DFT results

We ran r²SCAN on EuAgScS3 (C2/m) and found that its zz component of the Sc electric-field-gradient tensor in its principal axis system is 0.77 ×10²¹ V/m², its η of the EFG at Sc is 0.27, its abs(CQ) for Sc is 4.09 MHz and its highest-frequency Sc NQR line is 0.870 MHz.
We ran r²SCAN on As2 O8 Sc1 Y1 (I4̄m2) and found that its zz component of the Y electric-field-gradient tensor in its principal axis system is 3.20 ×10²¹ V/m², its η of the EFG at Y is 0.00, its zz component of the Sc electric-field-gradient tensor in its principal axis system is -0.132 ×10²¹ V/m², its η of the EFG at Sc is 0.00, its abs(CQ) for Sc is 0.702 MHz and its highest-frequency Sc NQR line is 0.150 MHz.
When C₂₄H₃₀Cl₂N₂O₆ (P1̄) is calculated with r2SCAN+rVV10, the zz component of the N electric-field-gradient tensor in its principal axis system is -6.24 ×10²¹ V/m², the η of the EFG at N is 0.27, the abs(CQ) for N is 3.09 MHz, the highest-frequency N NQR line is 2.53 MHz, the zz component of the Cl electric-field-gradient tensor in its principal axis system is 34.7 ×10²¹ V/m² and the η of the EFG at Cl is 0.12.
We ran r²SCAN on Ir1 Si1 Sr1 (P2₁3) and found that its zz component of the Sr electric-field-gradient tensor in its principal axis system is -1.44 ×10²¹ V/m², its η of the EFG at Sr is 0.00, its abs(CQ) for Sr is 10.6 MHz, its highest-frequency Sr NQR line is 1.77 MHz, its zz component of the Si electric-field-gradient tensor in its principal axis system is 5.16 ×10²¹ V/m² and its η of the EFG at Si is 0.00.
We ran r2SCAN+rVV10 on Fr1 O3 Sb1 (R3̄) and found that its zz component of the O electric-field-gradient tensor in its principal axis system is 8.59 ×10²¹ V/m², its η of the EFG at O is 0.84, its abs(CQ) for O is 5.32 MHz and its highest-frequency O NQR line is 1.44 MHz.
When CmIBr₂ (C2/m) is calculated with r2SCAN+rVV10, the zz component of the I electric-field-gradient tensor in its principal axis system is -13.4 ×10²¹ V/m², the η of the EFG at I is 0.11, the abs(CQ) for I is 223 MHz, the highest-frequency I NQR line is 66.8 MHz, the zz component of the Br electric-field-gradient tensor in its principal axis system is -8.56 ×10²¹ V/m² and the η of the EFG at Br is 0.27.
When C1 N3 O3 Sc8 (R3̄m) is calculated with r²SCAN, the zz component of the N electric-field-gradient tensor in its principal axis system is -0.68 ×10²¹ V/m², the η of the EFG at N is 0.86, the abs(CQ) for N is 0.335 MHz and the highest-frequency N NQR line is 0.323 MHz.
When Se4 Si1 Sr2 (P2₁/m) is calculated with r2SCAN+rVV10, the zz component of the Si electric-field-gradient tensor in its principal axis system is 0.55 ×10²¹ V/m² and the η of the EFG at Si is 0.36.
When LiTlO (Pmmn) is calculated with r2SCAN+rVV10, the zz component of the Li electric-field-gradient tensor in its principal axis system is -0.191 ×10²¹ V/m², the η of the EFG at Li is 0.21, the abs(CQ) for Li is 0.185 MHz, the highest-frequency Li NQR line is 0.093 MHz, the zz component of the Tl electric-field-gradient tensor in its principal axis system is 42.0 ×10²¹ V/m² and the η of the EFG at Tl is 0.51.
We ran r2SCAN+rVV10 on Br1 Se3 Te1 W1 (P1̄) and found that its zz component of the W electric-field-gradient tensor in its principal axis system is -8.65 ×10²¹ V/m², its η of the EFG at W is 0.94, its zz component of the Te electric-field-gradient tensor in its principal axis system is 74.5 ×10²¹ V/m², its η of the EFG at Te is 0.02, its zz component of the Br electric-field-gradient tensor in its principal axis system is 32.7 ×10²¹ V/m² and its η of the EFG at Br is 0.20.
We ran r²SCAN on SrCaAg2 (P4/mmm) and found that its zz component of the Sr electric-field-gradient tensor in its principal axis system is -1.89 ×10²¹ V/m², its η of the EFG at Sr is 0.00, its abs(CQ) for Sr is 13.9 MHz, its highest-frequency Sr NQR line is 2.32 MHz, its zz component of the Ca electric-field-gradient tensor in its principal axis system is 1.40 ×10²¹ V/m² and its η of the EFG at Ca is 0.00.
When Ag1 Cr1 Hf1 S4 (Cm) is calculated with r²SCAN, the zz component of the Ag electric-field-gradient tensor in its principal axis system is -4.66 ×10²¹ V/m², the η of the EFG at Ag is 0.21, the zz component of the Cr electric-field-gradient tensor in its principal axis system is 1.14 ×10²¹ V/m², the η of the EFG at Cr is 0.35, the abs(CQ) for Cr is 4.12 MHz and the highest-frequency Cr NQR line is 2.10 MHz.
We ran r²SCAN on O9 Si3 Tl2 Zr1 (P6₃/m) and found that its zz component of the Tl electric-field-gradient tensor in its principal axis system is 9.49 ×10²¹ V/m², its η of the EFG at Tl is 0.00, its zz component of the Zr electric-field-gradient tensor in its principal axis system is -1.97 ×10²¹ V/m², its η of the EFG at Zr is 0.00, its abs(CQ) for Zr is 8.38 MHz and its highest-frequency Zr NQR line is 2.51 MHz.
We ran r²SCAN on CaIrZn (C2/m) and found that its zz component of the Ca electric-field-gradient tensor in its principal axis system is -2.58 ×10²¹ V/m², its η of the EFG at Ca is 0.69, its abs(CQ) for Ca is 2.55 MHz, its highest-frequency Ca NQR line is 0.518 MHz, its zz component of the Zn electric-field-gradient tensor in its principal axis system is 6.92 ×10²¹ V/m² and its η of the EFG at Zn is 0.33.
When Al2 B2 O7 Ra1 (R32) is calculated with r²SCAN, the zz component of the B electric-field-gradient tensor in its principal axis system is 2.70 ×10²¹ V/m², the η of the EFG at B is 0.00, the abs(CQ) for B is 2.65 MHz and the highest-frequency B NQR line is 1.33 MHz.
We ran r²SCAN on Ba2Pd4AlSn (P-3m1) and found that its zz component of the Ba electric-field-gradient tensor in its principal axis system is -15.4 ×10²¹ V/m², its η of the EFG at Ba is 0.00, its abs(CQ) for Ba is 87.7 MHz, its highest-frequency Ba NQR line is 43.8 MHz, its zz component of the Al electric-field-gradient tensor in its principal axis system is 3.46 ×10²¹ V/m² and its η of the EFG at Al is 0.00.